Simulation summary

Compound	Space group	System	Theory	Remark	Result
rhombohedral Zr2AlC	R3m, #160	on the lattice of Ti2AlC	HSE06	-	wavenumber of the lowest-lying optical phonon at the Brillouin zone centre (negative if imaginary) 223.9 cm^-1
orthorhombic CoPdCu	Imm2, #44	-	EAM (force field)	-	wavenumber of the lowest-lying optical phonon at the Brillouin zone centre (negative if imaginary) 129.3 cm^-1
Co2B	I4/mcm	-	r2SCAN	-	wavenumber of the lowest-lying optical phonon at the Brillouin zone centre (negative if imaginary) 151.2 cm^-1
tetragonal PtS	P42/m, #84	-4.5% uniaxial strain along [110], other dimensions held	PBEsol	-	wavenumber of the lowest-lying optical phonon at the Brillouin zone centre (negative if imaginary) 72.11 cm^-1
tetragonal TaRhNiMn	I-4m2, #119	-	MACE-MPA-0 (machine-learned potential)	not the ground state	wavenumber of the lowest-lying optical phonon at the Brillouin zone centre (negative if imaginary) 131.8 cm^-1
ottemannite (Sn2S3)	-	+1.5% uniaxial strain along [010], other dimensions held	PET-MAD-S 1.6 (machine-learned potential)	-	wavenumber of the lowest-lying optical phonon at the Brillouin zone centre (negative if imaginary) 27.39 cm^-1
monoclinic SrCoS2O8	C2/m, #12	on the lattice of BaCoS2O8	HISS	-	wavenumber of the lowest-lying optical phonon at the Brillouin zone centre (negative if imaginary) -29.43 cm^-1
orthorhombic TaPt2	Cmcm, #63	+3% shear strain between [001] and [100]	r2SCAN	-	wavenumber of the lowest-lying optical phonon at the Brillouin zone centre (negative if imaginary) 50.30 cm^-1
monoclinic Ni4MgSb	C2/m, #12	-	HSE06	-	wavenumber of the lowest-lying optical phonon at the Brillouin zone centre (negative if imaginary) -37.58 cm^-1
CsHO	Cmc21	-	PBEsol	-	wavenumber of the lowest-lying optical phonon at the Brillouin zone centre (negative if imaginary) 60.49 cm^-1; average high-frequency dielectric constant 3.126; n_avg (long-wavelength limit, mean over directions) 1.768
tetragonal SrCaSb	I4/mmm, #139	at 4 GPa	r2SCAN	-	wavenumber of the lowest-lying optical phonon at the Brillouin zone centre (negative if imaginary) 69.16 cm^-1
tetragonal Pt4NbV3	I4/mmm, #139	-	PBEsol	-	wavenumber of the lowest-lying optical phonon at the Brillouin zone centre (negative if imaginary) 71.75 cm^-1
TiNbRu3Ag	Amm2	-	HSE06	-	wavenumber of the lowest-lying optical phonon at the Brillouin zone centre (negative if imaginary) 75.80 cm^-1
rhombohedral InAl2B2As5	R3m, #160	+1.12% shear strain between [11-20] and [0001]	r2SCAN	-	wavenumber of the lowest-lying optical phonon at the Brillouin zone centre (negative if imaginary) 40.28 cm^-1
monoclinic Co2SbAsS2	P21, #4	+1% uniaxial strain along [001]	PET-OMat-S+D3(BJ) (machine-learned potential)	-	wavenumber of the lowest-lying optical phonon at the Brillouin zone centre (negative if imaginary) 119.2 cm^-1
trigonal Ba2SrAs2	P-3m1, #164	-0.75% biaxial strain in the (0001) plane	PBEsol	-	wavenumber of the lowest-lying optical phonon at the Brillouin zone centre (negative if imaginary) 69.62 cm^-1
tetragonal ordered Ga0.2Al0.8P	I-4, #82	-0.8% biaxial strain in the (001) plane	r2SCAN	-	wavenumber of the lowest-lying optical phonon at the Brillouin zone centre (negative if imaginary) 139.4 cm^-1; κl,avg (300 K) 45.04 W m⁻¹ K⁻¹; lattice thermal conductivity perpendicular to the c axis at room temperature 45.24 W m⁻¹ K⁻¹; κL,c(300 K) 44.64 W m⁻¹ K⁻¹; orientation-averaged phonon thermal conductivity at room temperature for isotopically pure material 46.09 W m⁻¹ K⁻¹
tetragonal W5Mo	P4/mmm, #123	on the lattice of Nb5Mo	HSE06	-	wavenumber of the lowest-lying optical phonon at the Brillouin zone centre (negative if imaginary) 85.50 cm^-1
cubic Co3Al	Fm-3m, #225	-	rev-vdW-DF2	-	wavenumber of the lowest-lying optical phonon at the Brillouin zone centre (negative if imaginary) 236.5 cm^-1
orthorhombic YRhIn2	Cmcm, #63	+1.6% biaxial strain in the (100) plane	PBEsol	-	wavenumber of the lowest-lying optical phonon at the Brillouin zone centre (negative if imaginary) 81.47 cm^-1
AuSb2	Pnnm	on the lattice of PdSb2	PET-OMAD-S (machine-learned potential)	-	wavenumber of the lowest-lying optical phonon at the Brillouin zone centre (negative if imaginary) 26.55 cm^-1
rhombohedral ordered Mg0.2Cd0.8S	R3m, #160	-3.6% biaxial strain in the (11-20) plane	r2SCAN	-	wavenumber of the lowest-lying optical phonon at the Brillouin zone centre (negative if imaginary) 27.94 cm^-1
Zr2MoCu	Fm-3m	-	PBEsol	-	wavenumber of the lowest-lying optical phonon at the Brillouin zone centre (negative if imaginary) 151.1 cm^-1; dimensionless electron–phonon coupling λel-ph 0.397; average distance an electron travels between collisions at room temperature 5.536 nm
orthorhombic HfWSi	Ima2, #46	-	PBEsol	-	wavenumber of the lowest-lying optical phonon at the Brillouin zone centre (negative if imaginary) 108.6 cm^-1; dimensionless electron–phonon coupling λel-ph 0.282; average distance an electron travels between collisions at room temperature 5.867 nm